Computed values

triclinic CsTlO [P-1] by vdW-DF2 -> volume of the unit cell (6 atoms) 190.4 Å³
half-Heusler YPtSb by SevenNet-l3i5 (machine-learned potential) -> volume of the unit cell (12 atoms) 290.7 Å³
orthorhombic MgZr3Ir2NiAl2 [Amm2] by DFT-HSE06 (remark: doubtful: it relaxed to a cell whose proportions differ from the given one's by over 8%) -> volume of the unit cell 308.0 Å³, number of atoms in the cell 18, volume per atom 17.11 Å³
tetragonal Cs2NaSbO4 [I-4] by B1WC -> volume of the unit cell 339.9 Å³, number of formula units Z 2, volume per atom 21.24 Å³
alpha-Ti2O3 by DFT-r2SCAN -> volume of the unit cell (hexagonal axes) 311.2 Å³, number of formula units Z 6
hexagonal LaBr3 by revTPSS -> volume of the unit cell (Z = 2) 252.2 Å³, volume per atom 31.53 Å³
W6InSn [Pm-3] by DFT-PBEsol -> volume of the unit cell 131.8 Å³, number of formula units Z 1
stannite Cu2CdGeTe4 by DFT-HSE06 -> volume of the unit cell 461.9 Å³, number of atoms in the cell 16, volume per atom 28.87 Å³
hexagonal Pt6Ta2Si [P-6] by DFT-PBEsol -> volume of the unit cell 138.1 Å³, number of formula units Z 1
monoclinic SbAl3N4 [Cm] by PET-OMat-S (machine-learned potential) -> volume of the unit cell (16 atoms) 234.3 Å³, volume per atom 14.64 Å³
monoclinic MgBi [C2/m] by r2SCAN+rVV10 -> volume of the unit cell (Z = 2) 107.6 Å³
cubic Ba4Zr3SnO12 [Im-3m] by DFT-PBE -> volume of the unit cell (40 atoms) 609.4 Å³
Si4GeSn3 [R3m] by DFT-HSE06 -> volume of the unit cell (hexagonal axes) 613.1 Å³, number of formula units Z 3
hexagonal LiLaI2 [P-6m2] by r2SCAN+rVV10 -> volume of the unit cell (Z = 2) 234.7 Å³
CePO4 [P6222] by DFT-PBEsol -> volume of the unit cell (18 atoms) 281.1 Å³
calcite-type ScBO3 by DFT-PBEsol -> volume of the unit cell (hexagonal axes) 299.2 Å³, number of formula units Z 6, volume per atom 9.975 Å³